First-principles data

Ca2Ni2Zn15 in No. 166 by r²SCAN -> total magnetic moment per atom 0.00 μ_B/atom
Al2CS(11-20) surface in No. 160, 6.9 Å film by PW91 (remark: doubtful: it includes the strain energy of another functional's geometry) -> γ_surf 1.18 J/m²
B2 TiZn in No. 221 by r²SCAN -> bulk modulus 126 GPa
Al2NiRe2 in No. 139 by r²SCAN -> crystal density 12.16 g cm⁻³, signed distance to the hull of all other phases (positive above) 13 meV per atom, atomisation energy per atom 5.83 eV/atom, DOS(EF) 0.45 per eV per atom